DFT-r2SCAN predicts that RhCuZn4 (Cmcm, no. 63) has an electrons per atom (filled shells, Rh 4d) of 8.9, a band centre from the Fermi level (filled shells, Rh 4d) of -2.43 eV, an electrons per atom (filled shells, Cu 3d) of 9.8, a band centre from the Fermi level (filled shells, Cu 3d) of -3.38 eV, an electrons per atom (filled shells, Zn 3d) of 10 and a band centre from the Fermi level (filled shells, Zn 3d) of -7.73 eV.
r2SCAN+D4 predicts that BaCaHgF6 (Imm2, no. 44) has a mean electronic relative permittivity of 2.574 and a long-wavelength refractive index (mean over directions) of 1.604.
DFT-r2SCAN predicts that Sc6GaAl3 (P21/m, no. 11) has a volume of 20.2 Å³/atom.
MACE-MPA-0 (machine-learned potential) gives ZrMoN (P4/nmm, no. 129) (P = 8 GPa) a volume of 13.3 Å³/atom.
r2SCAN+rVV10 with HSE06 band edges predicts that Rh (001)/BaO-terminated BaSnO3 (001) has an electron barrier of -0.15 eV.
DFT-r2SCAN predicts that ZrCu5 on a 6H-SiC (000-1) substrate has an interface energy of 1.73 J/m².
r2SCAN shifted to the HSE06 gap predicts that BaGa2O4 (Cmc21, no. 36) has a refractive index at long wavelengths of 1.77, an electronic permittivity of 3.14, a refractive index at 589 nm of 1.80, a birefringence at long wavelengths of 0.020, a birefringence at 589 nm of 0.021 and a Abbe number of 43.
r2SCAN+rVV10 predicts that Rb3In2Bi3 (Cmcm) has a volume of 38.2 Å³/atom.
DFT-r2SCAN gives Zr4CuP (P4/mcc, no. 124) an electron phonon coupling lambda of 0.45, a three lowest branches share of lambda of 22 %, a superconducting temperature of 0.69 K, a superconducting temperature anisotropic of 0.65 K, a superconducting temperature by McMillan's formula of 0.79 K and a superconducting temperature by Allen and Dynes formula of 0.81 K.
r2SCAN+rVV10 predicts that K3Er2YS6 (C2/m, no. 12) has a volume of 25.1 Å³/atom.
DFT-PBEsol predicts that YAlF6 (Fm-3m, no. 225) (remark: without LO-TO splitting) has a top optical phonon of 649 cm-1.
r2SCAN with HSE06 band edges gives an oxygen atom occupying an arsenic lattice site in Be2SnSiAs4 (I-4, no. 82) a transition level above valence band (+1/0) of 0.28 eV, a transition level below conduction band (+1/0) of 1.04 eV, a transition level above valence band (0/-1) of 0.62 eV and a transition level below conduction band (0/-1) of 0.69 eV.
DFT-r2SCAN gives K2ZrWN4 (I-4) a r2SCAN gap without the coupling of 2.84 eV.
r2SCAN+rVV10 predicts that CH5S (Cc, no. 9) has an interband ε2 (3 eV) of 0.30 and an interband ε2 (5 eV) of 0.33.
DFT-r2SCAN predicts that Ca2MnAlS5 (Cmc21, no. 36) has a bulk over shear modulus of 1.95, a longitudinal sound speed of 5.50 km/s, a transverse sound speed of 3.04 km/s, a mean sound speed of 3.38 km/s, a Debye temperature of 366 K and a minimum lattice thermal conductivity of 0.85 W/(m K).
r2SCAN+rVV10 with HSE06 band edges predicts that Pmn21 Cu3AsS4(110) on Fm-3m ScN(100) has a valence offset (film less substrate) of -0.44 eV and a conduction offset (film less substrate) of -0.39 eV.